Formula, System, Functional, Result
pyrite-type RuS2, ruthenium vacancy defect (Vac_Ru), r²SCAN with HSE06 band edges, "dFC (hole capture, initial charge state -1) 0.07 eV; emission FWHM at 300 K for hole capture in charge state -1 0.14 eV"
alpha-CuGaO2, carbon at the oxygen position (C_O), r²SCAN with HSE06 band edges, "structural relaxation energy after a defect of charge 0 captures an electron 0.45 eV; mean phonon energy Eph for capture of an electron by the 0 charge state 60 meV; lower bound on the Huang–Rhys factor S for electron capture in charge state 0 7.5; classical NMP barrier (e⁻ capture, initial charge state 0) 0.34 eV; emission peak energy for radiative electron capture in charge state 0 0.78 eV"